Within r²SCAN+SOC, Nb₂PdS₅ [C2/m, monoclinic] (remark: The undoped crystal's own electrons and holes change the coefficient by 10 μV/K or more up to 10²¹ per cm³ at 300 K, up to 10²¹ at 600 K and up to 10²¹ at 900 K, and the second set's often at heavier doping and lower temperature too. Those values, of which some even have their sign reversed, hang on the overlap, and on giving electrons and holes the same relaxation time. r2SCAN can close a real gap. HSE06 gives these bands no gap) is found to have an intrinsic carrier density at 300 K of 5e+20 cm⁻³, an intrinsic carrier density at 600 K of 6.3e+20 cm⁻³ and an intrinsic carrier density at 900 K of 7.9e+20 cm⁻³.

Within r²SCAN+SOC, monoclinic BaBiO₃ [C2/m, monoclinic] (remark: The undoped crystal's own electrons and holes change the coefficient by 10 μV/K or more up to 10¹⁸ per cm³ at 300 K, up to 10²⁰ at 600 K and up to 10²⁰ at 900 K, and the second set's often at heavier doping and lower temperature too. Those values, of which some even have their sign reversed, hang on the gap, and on giving electrons and holes the same relaxation time. r2SCAN usually makes a gap too narrow. HSE06 gives these bands a gap of 0.59 eV) is found to have an intrinsic carrier density at 300 K of 3.4e+17 cm⁻³, an intrinsic carrier density at 600 K of 8.4e+18 cm⁻³ and an intrinsic carrier density at 900 K of 3.2e+19 cm⁻³.

Within HSE06+SOC, Pb₆S₅ [C2/m, monoclinic] is found to have an intrinsic carrier density at 300 K of 1.3e+20 cm⁻³, an intrinsic carrier density at 600 K of 1.8e+20 cm⁻³ and an intrinsic carrier density at 900 K of 2.8e+20 cm⁻³.

Within r²SCAN+SOC, CaPtSi3 [I4mm] (remark: The undoped crystal's own electrons and holes change the coefficient by 10 μV/K or more up to 10²¹ per cm³ at 300 K, up to 10²¹ at 600 K and up to 10²¹ at 900 K, and the second set's often at heavier doping and lower temperature too. Those values, of which some even have their sign reversed, hang on the overlap, and on giving electrons and holes the same relaxation time) is found to have an intrinsic carrier density at 300 K of 3.6e+21 cm⁻³, an intrinsic carrier density at 600 K of 3.7e+21 cm⁻³ and an intrinsic carrier density at 900 K of 3.7e+21 cm⁻³.

WSe₂ [P6̄m2, hexagonal] was studied in HSE06+SOC, where its intrinsic carrier density at 900 K equals 2e+16 cm⁻³.

Within HSE06+SOC, AgGa₅Se₄S₄ [P4̄2m, tetragonal] is found to have an intrinsic carrier density at 900 K of 6.1e+15 cm⁻³.

Bi2PdO4 [P4/ncc] was studied in HSE06+SOC, where its intrinsic carrier density at 900 K equals 4.1e+16 cm⁻³.

Within r²SCAN+SOC, half-Heusler TiPtSn (remark: The undoped crystal's own electrons and holes change the coefficient by 10 μV/K or more up to 10¹⁸ per cm³ at 600 K and up to 10¹⁹ at 900 K, and the second set's often at heavier doping and lower temperature too. Those values hang on the gap, and on giving electrons and holes the same relaxation time) is found to have an intrinsic carrier density at 600 K of 7.6e+16 cm⁻³ and an intrinsic carrier density at 900 K of 2.8e+18 cm⁻³.